First-principles data

Sc-Ir-Cu compound Sc4IrCu3 (R-3m)
functional: DFT-r2SCAN
R(450 nm): 35 %
R(550 nm): 39 %
R(633 nm): 46 %
R(650 nm): 47 %

Sc3RuIr2Ge3 (scandium ruthenium iridium germanide) (Amm2)
functional: DFT-r2SCAN
R(450 nm): 44 %
R(550 nm): 41 %
R(633 nm): 50 %
R(650 nm): 52 %

LaAuZn2Ga (Imm2)
functional: DFT-r2SCAN
R(450 nm): 50 %
R(550 nm): 56 %
R(633 nm): 59 %
R(650 nm): 60 %

Mg-Zr-Cu compound MgZr2Cu (P4mm)
functional: DFT-r2SCAN
R(450 nm): 60 %
R(550 nm): 61 %
R(633 nm): 63 %
R(650 nm): 64 %